{"formula": "Ta3ReRu", "sg": "P4/mmm", "xc": "r2SCAN", "magnetisation [T]": 0.037, "spin polarisation at Fermi level [%]": 23}
{"formula": "Fe4YB", "sg": "P6/mmm", "xc": "r2SCAN", "magnetisation [T]": 1.24, "spin polarisation at Fermi level [%]": -6}
{"formula": "CuPtPdFe", "sg": "I-4m2", "xc": "r2SCAN", "magnetisation [T]": 0.86, "spin polarisation at Fermi level [%]": -43}
{"formula": "V2MnNiIr2Al2", "sg": "P-4m2", "xc": "r2SCAN", "magnetisation [T]": 0.019, "spin polarisation at Fermi level [%]": 12}
{"formula": "V3Mn2Al3", "sg": "Immm", "xc": "r2SCAN", "magnetisation [T]": 0.42, "spin polarisation at Fermi level [%]": 5}
{"formula": "VMnF4", "sg": "Cmmm", "xc": "r²SCAN+U", "magnetisation [T]": 0.30}
{"formula": "Na7Co2O6", "sg": "Cc", "xc": "r²SCAN+U", "magnetisation [T]": 0.055}
{"formula": "Pu3Pa2ThP6", "sg": "C2/m", "xc": "r2SCAN", "magnetisation [T]": 0.66, "spin polarisation at Fermi level [%]": -23}
{"formula": "AgBa8O2", "sg": "C2/c", "xc": "r²SCAN+rVV10", "magnetisation [T]": 0.015, "spin polarisation at Fermi level [%]": -18}
{"formula": "ordered MnSb0.25As0.75", "sg": "P-6m2", "xc": "r2SCAN", "magnetisation [T]": 1.17, "spin polarisation at Fermi level [%]": 7}
{"formula": "NbMn2Pt", "sg": "P4/mmm", "xc": "r2SCAN", "magnetisation [T]": 0.97, "spin polarisation at Fermi level [%]": -32}
{"formula": "Ru2FeV3", "sg": "P4/mmm", "xc": "r2SCAN", "magnetisation [T]": 0.10, "spin polarisation at Fermi level [%]": -10}
{"formula": "Al3RuHf3Si2", "sg": "P-62m", "xc": "r2SCAN", "magnetisation [T]": 0.021, "spin polarisation at Fermi level [%]": -4}
{"formula": "InRh2La5", "sg": "I4/mcm", "xc": "r2SCAN", "magnetisation [T]": 0.064, "spin polarisation at Fermi level [%]": -8}
{"formula": "Fe3Cr", "sg": "Immm", "xc": "r2SCAN", "magnetisation [T]": 1.34, "spin polarisation at Fermi level [%]": -19}
{"formula": "Ir2Ti2Sc", "sg": "Cmcm", "xc": "r2SCAN", "magnetisation [T]": 0.063, "spin polarisation at Fermi level [%]": 0.0}